Simulation summary

compound; symmetry; method; states at the Fermi level [per eV per atom]
hexagonal bismuth platinum oxide BiPt3O8; No. 186; r2SCAN; 0.19